## NiMo5 (Cmmm)
HSE06 results
theoretical electronic band gap: 0.00 eV

## Cs3ScSe6U2 (C2/m)
r2SCAN+rVV10 results
theoretical electronic band gap: 0.00 eV

## Zn0.375Cu0.625WO4 (P2/c), random alloy
HSE06 results
remark: The cell didn't keep the structure that is given, since it was strained by 5%, so its values are those of a distorted form
theoretical electronic band gap: 3.30 eV

## Ni3RuGa4 (P4/mmm)
r2SCAN results
theoretical electronic band gap: 0.00 eV

## BSn2Ti6 (Fm-3m)
r2SCAN results
theoretical electronic band gap: 0.00 eV

## Al2As5Ga2In2Sb (P1)
LDA results
theoretical electronic band gap: 0.42 eV

## MgB4 (Pnma)
PBE0 results
theoretical electronic band gap: 1.28 eV

## AlAsBa2Se5 (Pnma)
HSE06 results
theoretical electronic band gap: 2.90 eV

## Ag2Se2Sr (I4_1/amd)
HSE06 results
theoretical electronic band gap: 2.56 eV

## Cl6CrNiRb (P312)
HSE06 results
theoretical electronic band gap: 3.99 eV

## rhombohedral IKO3
HSE06 results
theoretical electronic band gap: 3.63 eV
experiment: IKO3 (P1): optical gap 4.02 eV (single crystal, 298 K, optical absorption edge)

## Co2Si2V (I4/mmm)
HSE06 results
theoretical electronic band gap: 0.00 eV

## BiSc6Se4 (Cmcm)
HSE06 results
theoretical electronic band gap: 0.00 eV

## CdSn2I6 (C2/m), +1% uniaxial strain along [100]
TASK results
theoretical electronic band gap: 2.55 eV

## InLi4O6Ta (C2)
HSE06 results
theoretical electronic band gap: 5.55 eV

## FeO7S (P-1)
HSE06 results
theoretical electronic band gap: 0.00 eV

## PrFe4B4 (P42/n)
r2SCAN results
remark: 4f levels left out
theoretical electronic band gap: 0.00 eV

## Ca2GaBiSb (Pmmn)
r2SCAN+rVV10 results
theoretical electronic band gap: 0.00 eV

## ordered GeS0.5Te0.5 (Pmc2_1), sheet, layer count 4
rVV10 results
theoretical electronic band gap: 0.33 eV

## CuLi5O4 (C2/m)
HSEsol results
theoretical electronic band gap: 2.70 eV

## AsCdP (Pna2_1)
r2SCAN+rVV10 results
theoretical electronic band gap: 1.39 eV

## AgK2S4V (Fddd), structure relaxed with r2SCAN+rVV10
mBJ results
theoretical electronic band gap: 1.76 eV

## As2Cr (P6_3/mmc)
WC results
theoretical electronic band gap: 0.00 eV

## NaPo2Sb (C2/c)
HSE06 results
theoretical electronic band gap: 0.11 eV